compound & space group & method & remark & result \\
\hline
C3H12AlN & R3m & r2SCAN+D3(BJ) & doubtful: two programs disagree under rVV10 & unit-cell volume (hexagonal axes) 471.3 Å³; number of formula units Z 3 \\
rhombohedral Pd5Sn & R32 & r2SCAN meta-GGA & - & unit cell volume (hexagonal axes, 18 atoms) 281.4 Å³; volume per atom 15.63 Å³ \\
cubic Cs2ZnRu(CN)6 & Fm-3m & r2SCAN+rVV10 & - & unit cell volume 1178 Å³; number of formula units Z 4 \\
Bi2S2ICl & Pmn21 & SevenNet-0+D3(BJ) (machine-learned potential) & - & unit cell volume 328.7 Å³; number of formula units Z 2 \\
TiTaSi4 & Amm2 & PET-OMAD-S (machine-learned potential) & - & unit cell volume 170.7 Å³; number of formula units Z 2 \\
orthorhombic LaLu2BiO6 & Pmc2_1 & r2SCAN meta-GGA & - & unit cell volume 290.8 Å³; number of atoms in the cell 20 \\
Pb4SSeTe2 & P-1 & MACE-MPA-0 (machine-learned potential) & - & unit-cell volume 256.1 Å³; number of formula units Z 1 \\
hexagonal KYSe2 & P6_3/mmc & r2SCAN meta-GGA & - & conventional cell volume 232.9 Å³; number of formula units Z 2 \\
Hf2TiVO8 & Pmmn & SevenNet-l3i5 (machine-learned potential) & - & cell volume 278.5 Å³; number of formula units Z 2 \\
Bi2Sc2Hf2N3 & P-3m1 & r2SCAN meta-GGA & - & volume of the unit cell 153.8 Å³; number of atoms in the cell 9; volume per atom 17.09 Å³ \\
CdSb2Br2 & P-3m1 & r2SCAN+D4 & - & unit-cell volume (5 atoms) 163.5 Å³; volume per atom 32.70 Å³ \\
trigonal Bi2Te & P-3m1 & r2SCAN+rVV10 & - & conventional cell volume 314.9 Å³; number of atoms in the cell 9; volume per atom 34.99 Å³ \\
rhombohedral CaLaAlGeTe2 & R-3m & r2SCAN+rVV10 & - & volume of the conventional unit cell (hexagonal axes) 1087 Å³; number of formula units Z 6 \\
fcc Sb & Fm-3m & GGA-PBE & - & cell volume V 109.7 Å³; number of atoms in the cell 4 \\
rhombohedral IrCu6 & R-3m & DFT-LDA & - & volume of the unit cell (hexagonal axes) 240.5 Å³; number of atoms in the cell 21 \\
orthorhombic Ti3SiN & Cmcm & r2SCAN+rVV10 & - & conventional cell volume (Z = 4) 258.8 Å³ \\
tetragonal RhPdZnGa & P4mm & r2SCAN meta-GGA & - & cell volume 55.00 Å³; number of atoms in the cell 4 \\
trigonal HgSi18C18 & P-3m1 & r2SCAN meta-GGA & - & cell volume V 397.4 Å³; number of formula units Z 1 \\
cubic V12Al3Sn & Fm-3 & HSE06 hybrid DFT & - & unit cell volume 890.6 Å³; number of formula units Z 4; volume per atom 13.92 Å³ \\
rhombohedral Zn3InBiSe6 & R3 & SevenNet-0 (machine-learned potential) & - & volume of the unit cell (hexagonal axes, Z = 3) 923.0 Å³ \\
BiI3-type vanadium tribromide & - & DFT-LDA & - & volume of the conventional unit cell (hexagonal axes, Z = 6) 590.8 Å³ \\
monoclinic LiCuF4 & C2/m & r2SCAN meta-GGA & - & conventional cell volume (Z = 2) 128.2 Å³ \\
In3GaPSbAs2 & Pm & PET-OMAD-S (machine-learned potential) & - & cell volume V 220.1 Å³; number of formula units Z 1 \\
rhombohedral Al4V3C6 & R-3m & r2SCAN meta-GGA & - & volume of the unit cell (hexagonal axes, 39 atoms) 397.1 Å³ \\
P2O5 & P41212 & r2SCAN meta-GGA & - & cell volume (Z = 4) 279.2 Å³ \\
triclinic C6H6N2O2S & P-1 & MACE-MPA-0+D3(BJ) (machine-learned potential) & - & unit-cell volume 382.6 Å³; number of atoms in the cell 34; volume per atom 11.25 Å³ \\
BaLaZn3In & P3m1 & HSE12 & - & unit cell volume 167.5 Å³; number of atoms in the cell 6 \\
Ca3Mg2Al & P4/mmm & GGA-PBEsol & - & cell volume V 169.0 Å³; number of atoms in the cell 6 \\
trigonal lithium indium disulfide & P3m1 & MACE-MPA-0 (machine-learned potential) & - & volume of the conventional unit cell 94.83 Å³; number of atoms in the cell 4 \\
orthorhombic In2AlN3 & Cmc2_1 & MACE-MPA-0 (machine-learned potential) & - & unit-cell volume 336.4 Å³; number of formula units Z 4; volume per atom 14.02 Å³ \\
cubic ZrV4W & F-43m & optB88-vdW & - & volume of the unit cell (Z = 4) 365.1 Å³ \\
MnP-type PdSn & - & GGA-PBEsol & - & volume of the unit cell (8 atoms) 151.6 Å³ \\